{"compound": "SiGe", "space_group": "P63/mmc, #194", "method": "PET-OMat-S (machine-learned potential)", "unit cell volume [Å³]": 73.68, "number of formula units Z": 2, "volume per atom [Å³]": 18.42}
{"compound": "Co2RuGeSi2", "space_group": "Amm2, #38", "method": "SevenNet-0 (machine-learned potential)", "unit cell volume (12 atoms) [Å³]": 143.7}
{"compound": "SnGe", "space_group": "C2/m, #12", "method": "DFT (PBEsol)", "unit cell volume [Å³]": 180.5, "number of atoms in the cell": 8, "volume per atom [Å³]": 22.56}
{"compound": "Zr3ScC4", "space_group": "Pm-3m, #221", "method": "r2SCAN meta-GGA", "unit cell volume [Å³]": 103.8, "number of formula units Z": 1}
{"compound": "Ga2CuBa", "space_group": "Cmcm, #63", "method": "r2SCAN meta-GGA", "unit cell volume [Å³]": 365.3, "number of formula units Z": 4, "volume per atom [Å³]": 22.83}
{"compound": "Nb4AuSiC2", "space_group": "P-6m2", "method": "r2SCAN meta-GGA", "unit cell volume [Å³]": 116.0, "number of atoms in the cell": 8}
{"compound": "Fe3VScY", "space_group": "P63mc, #186", "method": "r2SCAN meta-GGA", "unit cell volume [Å³]": 197.5, "number of atoms in the cell": 12}
{"compound": "MgCd2SeTe2", "space_group": "P3m1, #156", "method": "SevenNet-l3i5+D3(BJ) (machine-learned potential)", "unit cell volume [Å³]": 191.7, "number of atoms in the cell": 6}
{"compound": "NbTl2SCl5", "space_group": "I4mm, #107", "method": "PET-MAD-S 1.6 (machine-learned potential)", "unit cell volume [Å³]": 494.0, "number of formula units Z": 2}
{"compound": "CoNi3Si8", "space_group": "Pmmm", "method": "r2SCAN meta-GGA", "unit cell volume [Å³]": 152.8, "number of formula units Z": 1}
{"compound": "Ga2Ag2Te3Se", "space_group": "Fmm2, #42", "method": "PET-MAD-S 1.6 (machine-learned potential)", "unit cell volume (32 atoms) [Å³]": 934.5, "volume per atom [Å³]": 29.20}
{"compound": "CuAuLa2", "space_group": "Fm-3m, #225", "method": "HSE06 hybrid DFT", "unit cell volume [Å³]": 419.4, "number of atoms in the cell": 16}